Computed values

With r²SCAN, we obtain for WMoO6 (Amm2, orthorhombic) (remark: has imaginary modes) a most imaginary phonon frequency of -65 cm-1, a highest phonon frequency of 1066 cm-1 and a highest longitudinal phonon frequency at gamma of 998 cm-1. Calculations on MnV2O6 (C2/c, monoclinic) (at 300 K) with r2SCAN+U yield a frequency below which heat is carried (50%) of 63 cm-1 and a frequency below which heat is carried (90%) of 520 cm-1. Measurements on undoped TeO2 (amorphous) find an optical gap of 3.79 eV (UV optical absorption). Calculations on Y substituting for Te in γ-TeO2 (P212121) (1 in 8) with HSE (remark: doubtful: a missing or small moment may come from starting with too little spin, or none) yield a computed widest gap near the Fermi level of 3.733 eV and a computed gap between filled and empty levels of 0.000 eV. With r2SCAN+rVV10, we obtain for rhombohedral InSe (0001) with an orthorhombic Cu3Ge (100) overlayer (remark: this method failed a lab check: work of separation) a work of separation of 0.41 J/m². With r2SCAN+rVV10, we obtain for Rb3HgCl5 (I4/mcm, tetragonal) an electron density of states mass of 0.79 m_e, an effective density of conduction states at 300 K of 1.8e+19 per cm³, a distance to the next conduction band of 0.58 eV, a hole mass of 12 m_e, a hole density of states mass of 9.5 m_e and an effective density of valence states at 300 K of 7.4e+20 per cm³. With r²SCAN, we obtain for a hole trapped by its own lattice distortion in Sr2Bi2O7 (Imma, orthorhombic) a trapping energy of 0.34 eV, a level above valence band of 1.00 eV, a distortion energy of 0.66 eV and a hopping barrier of 0.09 eV. With r²SCAN, we obtain for Sc2Ru2Si2C (C2/m) a mean interband ε2 from 800 to 2500 nm of 28. With r2SCAN with HSE06 band edges, we obtain for interstitial O (O_i) in α-Ga2O3 a transition level above valence band (+2/+1) of 0.75 eV, a transition level below conduction band (+2/+1) of 3.87 eV, a transition level above valence band (+1/0) of 1.37 eV, a transition level below conduction band (+1/0) of 3.25 eV, a transition level above valence band (0/-2) of 3.47 eV and a transition level below conduction band (0/-2) of 1.15 eV. Calculations on the (10-11) surface of Ti5C4N (R-3m) (ending in half a plane of C over Ti and N) with r²SCAN yield a work function of 4.0 eV. With r2SCAN+rVV10 with HSE06 band edges, we obtain for the bcc Ta (111)/triclinic In4Sn3O12 (001) interface (remark: this method failed a lab check: a barrier's change between two metals on one substrate) an electron barrier of -0.39 eV and a hole barrier of 3.17 eV. With r2SCAN+rVV10 with HSE06 band edges, we obtain for I4/mmm VNi3(112) on Pnna SnWO4(110) (remark: this method failed a lab check: a barrier's change between two metals on one substrate) an electron barrier of 0.30 eV and a hole barrier of 1.47 eV. Calculations on Ag2ZnSnS3Se (P1, triclinic) with r2SCAN+SOC (remark: doubtful: it includes the strain energy of another functional's geometry) yield a formation energy of -0.5 eV per atom. Calculations on BaCa2RhIn (P4/mmm, tetragonal) with r²SCAN yield a log moment slope with log volume of 0.69 and a hydrostatic bulk modulus of 37.4 GPa. Calculations on Cs2CaNiCl6 (R-3m, rhombohedral) with r2SCAN+U+rVV10 yield a magnetic moment of 0.0 μB per atom. With r2SCAN+U, we obtain for MnH2P2O7 (C2/c, monoclinic) (at 600 K) a lattice thermal conductivity of 1.7 W/(m K), an isotopically pure lattice thermal conductivity of 1.7 W/(m K), a lattice thermal conductivity in 100 nm grains of 1.6 W/(m K), a lattice thermal diffusivity of 0.56 mm²/s and an isochoric heat capacity of 3.01 MJ/(m³ K). With r²SCAN, we obtain for Ti2TaNb (Cmcm, orthorhombic) a mean Bader basin volume (Ti) of 13.4 Å³, a mean Bader basin volume (Ta) of 22.9 Å³ and a mean Bader basin volume (Nb) of 21.1 Å³. Calculations on TiTaC2 (P4/mmm, tetragonal) with r²SCAN yield a mean on site force constant (Ti) of 226 N/m, a mean on site force constant (Ta) of 285 N/m and a mean on site force constant (C) of 260 N/m. With r²SCAN, we obtain for BaVSbO6 (P-31c, trigonal) a mean Bader charge (Ba) of 1.72 e, a mean Bader charge (V) of 2.38 e, a mean Bader charge (Sb) of 3.05 e and a mean Bader charge (O) of -1.19 e. With r2SCAN+rVV10, we obtain for Au2SnTe3 (Imm2) an elastic constant (C44) of 21.5 GPa, an elastic constant (C55) of 18.8 GPa and an elastic constant (C66) of 9.0 GPa. Calculations on CaZn2P2 (P-3m1, trigonal) with revPBE yield a formation energy of -0.7 eV per atom. Calculations on Sr2RhPt3Si4 (P-4m2) with WC yield a volume of 18 Å³ per atom. With r²SCAN, we obtain for SrCu8P4 (I4/m, tetragonal) a reflectance (450 nm) of 42 %, a reflectance (550 nm) of 41 %, a reflectance (633 nm) of 38 % and a reflectance (650 nm) of 38 %. With r2SCAN+rVV10, we obtain for rock salt-structured KCl (001) covered by Os (0001) (remark: this method failed a lab check: a work of adhesion's change between two substrates) a work of separation of 0.43 J/m², a work of adhesion (at most twice the metal's surface energy) of 0.43 J/m² and a contact angle of 152 degrees. Calculations on Y8Ge3Se4S (R-3m, rhombohedral) with r²SCAN yield an absorption of a small sphere in water (400 to 700 nm) of 15 μm²/μm³ and an absorption of a small sphere in water (700 to 1350 nm) of 9.4 μm²/μm³.